With DFT-r2SCAN, we obtain for RhZrMg (space group Pnma) a computed bandgap energy of 0.00 eV. With DFT-HSE06, we obtain for Pb2Ru (space group I4/mcm) (1.5 GPa) a V/N of 21.1 Å3/atom. With DFT-r2SCAN, we obtain for Bi2PdO4 (space group I4cm) a principal EFG component Vzz at the Bi site of -40.9 ×10²¹ V/m², an electric field gradient asymmetry η at the bismuth nucleus of 0.54, a magnitude of the Bi quadrupole coupling constant of 417 MHz, a max. NQR freq. (Bi) of 67.9 MHz, a principal EFG component Vzz at the O site of -7.16 ×10²¹ V/m² and an electric field gradient asymmetry η at the oxygen nucleus of 0.26. With r2SCAN+rVV10, we obtain for Cs2GeCl6 (space group Fm-3m) a CBM effective mass of 0.63 m_0. Calculations on NiGaSi (space group P4/nmm) with DFT-r2SCAN yield a computed bandgap energy of 0.00 eV. Calculations on In3Pt2MgBa2 (space group Cm) with DFT-r2SCAN yield an interband imaginary permittivity ε″ at 0.5 eV of 62, an interband imaginary permittivity ε″ at 0.75 eV of 40, an interband imaginary permittivity ε″ at 1 eV of 30, an interband imaginary permittivity ε″ at 1.25 eV of 22, an interband imaginary permittivity ε″ at 1.5 eV of 19 and an interband imaginary permittivity ε″ at 2 eV of 14. Calculations on KZnHgAlS4 (space group C2) with DFT-HSE06 yield a computed bandgap energy of 2.52 eV. With DFT (LDA), we obtain for Co8Pt (space group I4/mmm) a D(E) averaged from about 0.2 eV below to about 0.2 eV above EF of 1.159 states/eV per atom, an electron spin polarization in an energy window around EF of -66.35 % and a largest local spin magnetic moment μ_spin of 1.678 Bohr magnetons.